Simulation summary

When MgAu4Zn2In (R-3m, rhombohedral) is calculated with r2SCAN meta-GGA, the unscreened Drude ħω_p is 8.34 eV, the minimum unscreened plasma energy over polarizations is 8.07 eV, the localised surface plasmon Q factor (−ε_1/ε_2) for 633 nm light is 1.0, the solar absorptance α_s (opaque) is 18 %, the luminous transmittance T_lum for a 10 nm thin film is 17 % and the spectral extent of optical hyperbolicity is 0.00 eV.

When a neutral Fe self-interstitial in Sr2Fe2OSe2F2 (I4/mmm, tetragonal) (calculated in a cell of 36 atoms) is calculated with r2SCAN+rVV10, the near-Fermi-level density of states (DOS, window half-width ≈ 0.4 eV) is 0.193 states/eV per atom, the electron spin polarization in an energy window around E_F is -97.60 %, the net spin magnetic moment per cell is 34 μ_B and the max. atomic spin moment m_s is 3.381 μ_B.

When Ag4TeO5 (C2/c, monoclinic) is calculated with r2SCAN meta-GGA, the B/G ratio is 5.23, the speed of longitudinal sound waves is 3.28 km s⁻¹, the transverse sound velocity is 1.28 km s⁻¹, the mean sound speed is 1.45 km s⁻¹, the θ_D is 181 K and the minimum lattice thermal conductivity is 0.57 W/m-K.

We ran r2SCAN with HSE06 band edges on S-site N in La3CuGeS7 (P6_3, hexagonal) (Wyckoff 6c, x = 0.11, y = 0.59, z = 0.73, in the chemical potential limit that most favors the defect) (remark: further charges may be stable) and found that its formation energy at the VBM for charge state 0 is 2.98 eV and its formation energy at the VBM for charge state -1 is 3.59 eV.

We ran r2SCAN + spin-orbit coupling on holes in SrAlSiN3 (P21) and found that its absolute Seebeck coefficient S(T = 600 K) at doping level N = 1e+18 cm⁻³ is 619 μV/K, its absolute Seebeck coefficient S(T = 600 K) at doping level N = 1e+19 cm⁻³ is 422 μV/K, its absolute Seebeck coefficient S(T = 600 K) at doping level N = 1e+20 cm⁻³ is 231 μV/K and its absolute Seebeck coefficient S(T = 600 K) at doping level N = 1e+21 cm⁻³ is 88 μV/K.

We ran r2SCAN meta-GGA on the (103) surface of DyMn2Si2 (I4/mmm) (remark: on (103), N next to Dy and Mn, H to Dy and Si) and found that its dissociative adsorption barrier of gas-phase NH3 (r2SCAN) is 0.33 eV, its energy barrier for NH3 dissociation from the molecularly adsorbed state (r²SCAN) is 1.30 eV, its TS energy for NH3 bond scission calculated with the r2SCAN meta-GGA is 0.328 eV and its r2SCAN energy of NH3 fragments coadsorbed on neighboring sites is -0.95 eV.

We ran HSEsol on CsNa2As (R-3m) and found that its computed min. direct gap is 0.659 eV and its directional harmonic mean hole mass ⟨1/m_h*⟩⁻¹ is 0.314 m_0.

When YSc2Al2N5 (C2/m, monoclinic) (ε_biax = +1% in the (001) plane, all other strains zero) is calculated with HSE06 hybrid DFT, the computed min. direct gap is 2.260 eV.

When FrZnBr3 (C2/m, monoclinic) is calculated with r2SCAN+rVV10, the mean Fr Bader volume is 43.1 Å3, the mean Zn Bader volume is 13.7 Å3 and the mean Br Bader volume is 40.0 Å3.

When the Rh (111)–LaAlO3 (11−20) interface is calculated with r2SCAN+rVV10 with HSE06 band edges, the n-type barrier height is 2.09 eV.

We ran r2SCAN+U on La2NiCoO6 (R-3) and found that its square root of the per-axis mean-square displacement (MSD) of La at 298 K is 0.072 Å, its square root of the per-axis mean-square displacement (MSD) of Ni at 298 K is 0.060 Å, its square root of the per-axis mean-square displacement (MSD) of Co at 298 K is 0.054 Å and its square root of the per-axis mean-square displacement (MSD) of O at 298 K is 0.089 Å.

We ran AM05 on CuAl2O4 spinel and found that its magnetization M is 0.1 Bohr magnetons per atom.

We ran PBEsol+DMFT at 600 K with J = 0.35 eV and a fixed double counting, paramagnetic on ScCo5Si2 (P4/mmm, tetragonal) (j: 0.35, double counting: fixed, bands: pbesol, kelvin: 600) and found that its paramagnetic DMFT band gap is 0.0 eV, its m*/m_DFT from DMFT is 1.66, its DMFT Sommerfeld coefficient per mole of formula units is 66.2 mJ/(mol K²), its DMFT long-time local moment along one axis in the paramagnetic state, maximum over sites is 0.61 μ_B and its largest equal-time local moment ⟨m_z²⟩^(1/2) from dynamical mean-field theory (DMFT) is 1.41 μ_B.

When Al(SeH)Se (Pm, monoclinic) is calculated with r2SCAN meta-GGA, the D_calc is 3.32 g cm⁻³, the energy above the lowest-energy combination of other phases is 4 meV/atom and the E_coh is 3.38 eV/atom.

When ZnTlAsSe (R3m, rhombohedral) is calculated with optB86b-vdW, the near-Fermi-level density of states (DOS, window half-width ≈ 0.2 eV) is 0.035 states/eV per atom.

We ran r2SCAN meta-GGA on Sc3Zr3RhTe2 (P-62m, hexagonal) and found that its Te 5s electron count per atom (filled states) is 1.7, its band center ε_5s − E_F of occupied Te states is -12.75 eV, its Te 5p electron count per atom (filled states) is 4.4 and its band center ε_5p − E_F of occupied Te states is -4.63 eV.

When a (100) slab of HfNiZn5 (P4/mmm, tetragonal) (terminated by 3 Zn over HfNiZn2) is calculated with r2SCAN meta-GGA, the E_vac − E_F is 3.9 eV.

We ran HSE06 hybrid DFT on Zr4RhCu3 (R-3m, rhombohedral) and found that its near-Fermi-level density of states (DOS, window half-width ≈ 0.4 eV) is 0.654 states/eV per atom.

We ran r2SCAN meta-GGA on YAu6Sn (C2/m, monoclinic) and found that its shear modulus G is 17.3 GPa, its E-modulus is 49.4 GPa, its Poisson ratio (ν) is 0.42, its D_calc is 14.9 g cm⁻³, its incompressibility K is 104 GPa and its A^U is 1.3.

When hexagonal LaZn5 (10-10) on cubic CsPbBr3 (100) is calculated with r2SCAN+rVV10 (remark: this method failed a lab check: work of separation), the interfacial work of separation is 1.25 J m⁻².

We ran r2SCAN+rVV10 on Ba5SeS4 (Immm, orthorhombic) and found that its dE_g/dP is -39.4 meV/GPa, its computed hydrostatic deformation potential of the gap (dE_g/dlnV) is 1.78 eV, its computed rate of change of the minimum vertical gap with the natural logarithm of volume is 1.88 eV and its incompressibility K is 45.3 GPa.

When Y2WMoSi2C (Cm) is calculated with r2SCAN meta-GGA, the elastic stiffness C46 is 7.4 GPa.

We ran HSEsol on Li3Ga (Fm-3m, cubic) (-3.6% (110) biaxial strain) and found that its lowest Γ-point phonon frequency excluding acoustic modes (imaginary reported as negative) is 216.5 cm-1.

When LuTa7O19 (P-6c2) is calculated with r2SCAN meta-GGA, the largest component of the Pockels tensor is 0.09 pm/V, the (n³r)_max is 1.04 pm/V and the maximum electro-optic figure of merit n³r/ε (ε along the field) is 0.03 pm/V.